Q: What does r2SCAN give for the Cu 2p core level of Cu2CdSiSe2S2 (C2) (reference: copper, in space group 225)?
A: The binding energy from the valence band top is 932.28 eV, the binding energy shift is -0.42 eV, the initial state part of the shift is -1.55 eV and the screening part of the shift is 1.14 eV.

Q: What does r2SCAN give for the Zn(2p) photoemission peak of strontium zincate (No. 62) (reference: zinc, in space group 194)?
A: The binding energy from the valence band top is 1020.00 eV, the binding energy shift is -1.80 eV, the initial state part of the shift is -3.68 eV and the screening part of the shift is 1.88 eV.

Q: What does r2SCAN give for the Mg(2p) photoemission peak of wolframite-type magnesium molybdate (No. 13) (reference: magnesium, in space group 194)?
A: The binding energy from the valence band top is 47.88 eV, the binding energy shift is -1.62 eV, the initial state part of the shift is -3.69 eV and the screening part of the shift is 2.07 eV.

Q: What does r2SCAN give for the Ge 3d core level of chalcopyrite ZnGeP2 (I-42d) (reference: germanium, in space group 227)?
A: The binding energy from the valence band top is 29.72 eV, the binding energy shift is 0.36 eV, the initial state part of the shift is 0.19 eV and the screening part of the shift is 0.17 eV.

Q: What does HSE06 give for the Sc(2p3/2) photoemission peak of yttrium orthoscandate (No. 74)?
A: The binding energy from the valence band top is 397.78 eV.

Q: What does HSE06 give for the Ba(3d5/2) photoemission peak of Ba3Y4O9 (No. 155)?
A: The binding energy from the valence band top is 773.61 eV.

Q: What does HSE06 give for the As 3d5/2 core level of Ga4SbAs3 (P-43m)?
A: The binding energy from the valence band top is 40.23 eV.

Task: estimate the r2SCAN result for the Sr(3d) photoemission peak of strontium pyroniobate (No. 63) (reference: strontium, in space group 225).
Answer: binding energy from the valence band top 131.38 eV, binding energy shift -2.82 eV, initial state part of the shift -4.53 eV and screening part of the shift 1.71 eV

Q: What does HSE06 give for the La(3d5/2) photoemission peak of La4Ti3O12 (No. 148)?
A: The binding energy from the valence band top is 827.17 eV.

Task: estimate the r2SCAN result for the O(1s) photoemission peak of spinel zinc gallium oxide (No. 227) (reference: IrO2, in space group 136).
Answer: binding energy from the valence band top 528.39 eV, binding energy shift -1.61 eV, initial state part of the shift -3.33 eV and screening part of the shift 1.73 eV

Task: estimate the r2SCAN result for the O(1s) photoemission peak of Na2Si3O7·H2O (No. 14) (reference: IrO2, in space group 136).
Answer: binding energy from the valence band top 529.75 eV, binding energy shift -0.25 eV, initial state part of the shift -3.62 eV and screening part of the shift 3.37 eV